Simulation summary

Q: What does r2SCAN+rVV10 give for thallium hexachlorostannate (Fm-3m)?
A: The formation energy from the elements is -1.31 eV/atom.

Q: What does r2SCAN0 give for B2 ScAl (Pm-3m)?
A: The formation energy from the elements is -0.48 eV/atom.

Task: estimate the DFT (r2SCAN) result for O4 Pb1 Rb1 V1 (P21/m).
Answer: formation energy from the elements -2.20 eV/atom

Q: What does DFT (r2SCAN) give for Ca3 O6 Pt1 (R-3)?
A: The formation energy from the elements is -2.15 eV/atom.

Task: estimate the RPA@r2SCAN result for ScCuSe2 (R-3m).
Answer: formation energy from the elements -1.20 eV/atom

Task: estimate the r2SCAN-L result for antimony selenoiodide (Pnma).
Answer: formation energy from the elements -0.35 eV/atom
In the lab, SbSeI (Pnma) shows a formation enthalpy of -22.3 kcal/mol (vapour pressure measurement).

Q: What does hybrid DFT (HSE06) give for Sc2AuGa3 (P3m1)?
A: The formation energy from the elements is -0.74 eV/atom.

Q: What does DFT (r2SCAN) give for Cu2 Sc3 Zr1 (P4/mmm)?
A: The formation energy from the elements is -0.16 eV/atom.

Task: estimate the DFT (r2SCAN) result for C10H8Br2Cl2Sb2Pt (P-1) (remark: doubtful: it includes the strain energy of another functional's geometry).
Answer: formation energy from the elements 0.02 eV/atom

Q: What does WC give for CoNi3SiGe (P3m1) (remark: doubtful: it includes the strain energy of another functional's geometry)?
A: The formation energy from the elements is -0.40 eV/atom.

Task: estimate the DFT (r2SCAN) result for Co4 Pt1 Ti1 (F-43m) (remark: doubtful).
Answer: formation energy from the elements -0.31 eV/atom

Q: What does DFT-LDA give for Bi1 Cs6 S6 Sb1 (R3m)?
A: The formation energy from the elements is -1.04 eV/atom.